According to r²SCAN+rVV10, rhombohedral SrLa₂P [R3m] has a magnetic moment per atom of 0.21 μB/atom.
At the r²SCAN level, La3MnCo8 [R3m] shows a magnetic moment per atom of 0.00 μB/atom.
According to optB86b-vdW, C15 GdFe₂ [Fd3̄m] has a magnetic moment per atom of 3.47 μB/atom. As measured, GdFe2 (Fd-3m) has a saturation moment per atom of 1.2 μB (C15 Laves (MgCu2 type)).
At the r²SCAN+D4 level, orthorhombic PS [Pbcn] shows a magnetic moment per atom of 0.00 μB/atom.
According to r²SCAN, CeBiNSe2 [P4/nmm] has a magnetic moment per atom of 0.00 μB/atom.
At the r²SCAN+rVV10 level, monoclinic NbNi₂Te₃ [P2₁/m] shows a magnetic moment per atom of 0.00 μB/atom.
At the r²SCAN+U level, NaMnSi2O6 [C2/c] shows a magnetic moment per atom of 0.40 μB/atom.
At the r²SCAN level, hexagonal Hf₃MnAl₃Ge₂ [P6̄2m] shows a magnetic moment per atom of 0.00 μB/atom.
At the r²SCAN+rVV10 level, monoclinic Sb₂Se₃ (diantimony triselenide) [C2/m] shows a magnetic moment per atom of 0.00 μB/atom.
At the r²SCAN level, rhombohedral Sc₈Hf₆N₉ [R3m] shows a magnetic moment per atom of 0.00 μB/atom.
At the r²SCAN level, monoclinic Nb₅VRu₄ [C2/m] shows a magnetic moment per atom of 0.00 μB/atom.
At the r²SCAN level, Sr2Au3In4 [P-62m] shows a magnetic moment per atom of 0.00 μB/atom.
At the r²SCAN level, Mg4Co2In5 [P2/m] shows a magnetic moment per atom of 0.00 μB/atom.
According to r²SCAN+rVV10, tetragonal Ca₂CdSnTe₄ [P4/mmm] has a magnetic moment per atom of 0.00 μB/atom.
According to r²SCAN+rVV10, C8H8Cl2CoN4 [I4122] has a magnetic moment per atom of 0.00 μB/atom.
At the HSE06 level, HfV2MoO6 [R3] (remark: doubtful) shows a magnetic moment per atom of 0.20 μB/atom.